Crystal, Symmetry, Method, Result
Cs2PdI2Br4, Imm2, HSEsol, cell volume V (18 atoms) 643.5 Å³
KBaSnNb3O9, P3m1, r²SCAN, cell volume V (Z = 1) 200.9 Å³; volume per atom 13.39 Å³
MgB, R-3m, r²SCAN-L, cell volume V (hexagonal axes) 148.8 Å³; number of formula units Z 6
BeSiBiSb, Cc, PET-OMAD-S (machine-learned potential), cell volume V 405.7 Å³; number of formula units Z 4; volume per atom 25.36 Å³
Ba2Ca, R-3m, r²SCAN, cell volume V (hexagonal axes) 529.9 Å³; number of formula units Z 3
lithium gallium sulfide, P21, PBEsol, cell volume V 324.8 Å³; number of atoms in the cell 16
Sn3S2Se4, P3m1, r²SCAN+D3(BJ), cell volume V 226.4 Å³; number of atoms in the cell 9
YAl3O6, C2/c, PBEsol, cell volume V (Z = 4) 425.3 Å³
RbSc21Se30, C2/m, r²SCAN, cell volume V 2708 Å³; number of atoms in the cell 104; volume per atom 26.04 Å³
MgCd3Te4, P3m1, TM, cell volume V 272.8 Å³; number of formula units Z 1
KPb3, Pm-3m, PBEsol, cell volume V (4 atoms) 122.7 Å³
Lu2OS2, P21/c, HSE06, cell volume V (20 atoms) 367.2 Å³; volume per atom 18.36 Å³